Simulation summary

A15 Fe by r2SCAN -> L* (CIELAB colour) 81, CIELAB red-green coordinate a* -3, CIELAB b* 5, colour coordinate C* (CIELAB) 6
NaSn(C2O4)F·H2O [P-1, No. 2] by r²SCAN+rVV10 -> vibrational free energy at 50 K 127 meV per atom, vibrational free energy at 100 K 125 meV per atom, vibrational free energy at 200 K 115 meV per atom, vibrational free energy at 298 K 98 meV per atom, vibrational free energy at 600 K 18 meV per atom, vibrational free energy at 1000 K -137 meV per atom
ordered Mg0.75Zn0.25O [Cm, No. 8] by r²SCAN+rVV10 -> minimum optical phonon frequency at q = 0 136 cm-1, highest zone-centre vibrational frequency including the LO shift 708 cm-1
CuTe2Y [P3m1, No. 156], magnesium-for-copper substitution, in the growth that favours it most by r²SCAN+rVV10 with HSE06 band edges -> formation energy with the Fermi level at midgap 1.16 eV
BaCd2Rb2Se4 [C2/m, No. 12] by HSE06 -> calculated min. direct gap 2.19 eV, calculated band gap with SOC 2.11 eV
O66.67Si33.33 glass, magnesium-for-silicon substitution by HSE06 (remark: this method missed its lab check; a learned potential made the glass; HSE06 spreads holes too much in silica) -> σ of the vertical level E − E_V over sites, q = -1 → 0 0.11 eV, σ of the vertical level E − E_V over sites, q = -1 → -2 0.48 eV, σ of the vertical level E − E_V over sites, q = -2 → -1 0.18 eV
MoO3 [R3c, No. 161] by r2SCAN -> Bader volume averaged over Mo sites 9.0 Å^3, Bader volume averaged over O sites 14.7 Å^3
BaO11Ti5 [P21/c, No. 14] by r2SCAN -> elastic stiffness constant C44 64.0 GPa, elastic stiffness constant C55 69.6 GPa, elastic stiffness constant C66 64.7 GPa, elastic stiffness constant C15 19.2 GPa, elastic stiffness constant C25 4.1 GPa, elastic stiffness constant C35 -0.1 GPa
Al12Y4Zn [Im-3m, No. 229] by r2SCAN -> Re(ε) at 633 nm -4.6, imaginary dielectric function ε_2(633 nm) 36
InMg7Sn2 [I4/mmm, No. 139] by r2SCAN -> Sn 5p orbital occupancy per atom 4.5, centroid of the occupied Sn 5p PDOS (E_F = 0) -2.86 eV
Ba3MoO6 [C2/m, No. 12] by r2SCAN (remark: has imaginary modes) -> most negative phonon frequency -42 cm-1, upper limit of the phonon spectrum 760 cm-1
ordered Cs0.5Na0.5C [Pbcm, No. 57], neutral hydrogen at an interstitial site, 32-atom cell by PBEsol (remark: doubtful) -> total magnetic moment per cell 0.111 μB, maximum spin magnetic moment on a single atom 0.006 μB
MoN6Sc5 [C2/m, No. 12] by HSE06 -> calculated E_g 0.00 eV
C2Hf4PZn [P-6m2, No. 187] by r2SCAN -> average volume per atom 15.8 Å^3/atom
F6Hg2OZn2 [Fd-3m, No. 227] by r2SCAN -> vibrational free energy at 50 K 43 meV per atom, vibrational free energy at 100 K 39 meV per atom, vibrational free energy at 200 K 24 meV per atom, vibrational free energy at 298 K -1 meV per atom, vibrational free energy at 600 K -119 meV per atom, vibrational free energy at 1000 K -334 meV per atom
Ir2O6Pb [P-31m, No. 162] by r2SCAN -> Pb 6s orbital occupancy per atom 1.8, centroid of the occupied Pb 6s PDOS (E_F = 0) -6.30 eV, Pb 6p orbital occupancy per atom 0.8, centroid of the occupied Pb 6p PDOS (E_F = 0) -4.65 eV, Ir 5d orbital occupancy per atom 6.4, centroid of the occupied Ir 5d PDOS (E_F = 0) -4.14 eV
GaLaN [R-3m, No. 166] by r2SCAN -> N(E_F) 0.035 per eV per atom
ordered GeSe0.2S0.8 [C2/m, No. 12] by HSE06+SOC -> undoped Seebeck coefficient along the best-conducting direction at 300 K 132 uV/K, undoped Seebeck coefficient along the best-conducting direction at 600 K 83 uV/K, undoped Seebeck coefficient along the best-conducting direction at 900 K 64 uV/K, intrinsic S at T = 300 K along the principal axis with the second-largest σ 136 uV/K, intrinsic S at T = 600 K along the principal axis with the second-largest σ 92 uV/K, intrinsic S at T = 900 K along the principal axis with the second-largest σ 72 uV/K
Ag2AlSc3 [P4/mmm, No. 123] by r2SCAN -> unscreened intraband plasma energy 3.82 eV, minimum unscreened ħω_p over polarizations 2.87 eV, lowest plasmon energy 12.09 eV, quasi-static Q_LSPR (−ε_1/ε_2) at 633 nm 0.27, solar-weighted absorptance of an optically thick sample 44 %, light transmittance τ_v of a 10 nm layer 34 %
CoFe2NRh [P4/mmm, No. 123] by r2SCAN -> volume dependence of the magnetic moment, ∂ln m/∂ln V 0.43, bulk modulus (K) 218 GPa
LiN4Na3O12 [R32, No. 155] by r2SCAN -> mean Bader effective charge Q_B of Na 0.90 e, mean Bader effective charge Q_B of Li 0.94 e, mean Bader effective charge Q_B of N 0.90 e, mean Bader effective charge Q_B of O -0.61 e
Cr4GeS8 [F-43m, No. 216], at 300 K by r2SCAN -> lattice contribution to the thermal conductivity 13 W/m-K, κ_L (isotopically pure) 13 W/m-K, lattice thermal conductivity including grain-boundary scattering (100 nm grains) 6.0 W/m-K, lattice thermal diffusivity 6.7 mm²/s, constant-volume heat capacity 1.97 MJ/(m³ K), C_v-weighted anharmonic phonon linewidth as % of frequency 0.56
P-4m2 Si3Ge(112) [diamond structure (110)] on P-4m2 InGaP2(112) [zincblende (110)] by r²SCAN+rVV10 with HSE06 band edges (remark: not checked against measurements) -> valence band offset ΔE_v (positive if lower in InGaP2) 0.37 eV, conduction band offset ΔE_c (positive if lower in InGaP2) -0.58 eV
CoCr5 [Cmmm, No. 65] by MEAM (force field) (remark: without LO-TO splitting) -> highest phonon wavenumber at q = 0 (without LO–TO splitting) 258 cm-1